First-principles data

* Cr2TiO5 [Cmcm, orthorhombic], at 300 K: r²SCAN+U lattice thermal conductivity along the a axis 31 W/(m K), κL along b 29 W/(m K), phonon thermal conductivity parallel to c 32 W/(m K)
* BaAl2S4 [P4/nbm, tetragonal], at 300 K: r²SCAN+rVV10 lattice thermal conductivity 5.7 W/(m K), lattice thermal conductivity κl in the absence of isotopic disorder 5.8 W/(m K), phonon thermal conductivity κph in grains of size 100 nm 4.2 W/(m K), thermal diffusivity due to phonons 4.0 mm²/s, volumetric heat capacity at constant volume 1.42 MJ/(m³ K), heat-capacity-weighted relative anharmonic linewidth (% of phonon frequency) 1.4
* Ca3Mn2Si3O12 [I41/a, tetragonal], at 600 K: r²SCAN+U lattice thermal conductivity along the a axis 2.2 W/(m K), κL along b 2.2 W/(m K), phonon thermal conductivity parallel to c 2.1 W/(m K)
* MnCrTi(PO4)3 [R3c, rhombohedral], at 600 K: r²SCAN+U lattice thermal conductivity 2.0 W/(m K), lattice thermal conductivity κl in the absence of isotopic disorder 2.0 W/(m K), phonon thermal conductivity κph in grains of size 100 nm 1.8 W/(m K), thermal diffusivity due to phonons 0.69 mm²/s, volumetric heat capacity at constant volume 2.92 MJ/(m³ K), heat-capacity-weighted relative anharmonic linewidth (% of phonon frequency) 6.3
* Sr2In2O5 [C2/m, monoclinic], at 300 K: r2SCAN lattice thermal conductivity 5.7 W/(m K), lattice thermal conductivity κl in the absence of isotopic disorder 5.8 W/(m K), phonon thermal conductivity κph in grains of size 100 nm 3.8 W/(m K), thermal diffusivity due to phonons 2.4 mm²/s, volumetric heat capacity at constant volume 2.37 MJ/(m³ K), heat-capacity-weighted relative anharmonic linewidth (% of phonon frequency) 3.7
* Y3AlO6 [R-3, rhombohedral], at 600 K: r2SCAN lattice thermal conductivity along the a axis 4.8 W/(m K), κL along b 4.8 W/(m K), phonon thermal conductivity parallel to c 4.2 W/(m K)
* BaPr2MnS5 [I4/mcm, tetragonal], at 300 K: r2SCAN lattice thermal conductivity along the a axis 1.3 W/(m K), κL along b 1.3 W/(m K), phonon thermal conductivity parallel to c 1.1 W/(m K)
* layered antiperovskite Na4OI2, at 300 K: r2SCAN lattice thermal conductivity 1.3 W/(m K), lattice thermal conductivity κl in the absence of isotopic disorder 1.3 W/(m K), phonon thermal conductivity κph in grains of size 100 nm 1.0 W/(m K), thermal diffusivity due to phonons 0.80 mm²/s, volumetric heat capacity at constant volume 1.59 MJ/(m³ K), heat-capacity-weighted relative anharmonic linewidth (% of phonon frequency) 4.8